Calculated properties

zinc tin oxide (ZnSnO₂) [Pca2₁, #29], gap: G0W0 by derived from HSE06, and from the Bethe-Salpeter equation (on r²SCAN's bands, from G0W0's gap), with any spin-orbit correction → excitation energy of the lowest optically active exciton, including any spin-orbit correction 3.61 eV